Crystal & Symmetry & Method & Bulk modulus K [GPa] \\
\hline
orthorhombic YScCoRuGa$_2$ & Pmc2$_1$ & r²SCAN & 101 \\
tetragonal Mg$_2$Pt$_9$Ir & P4/mmm & PET-OMat-S (machine-learned potential) & 202 \\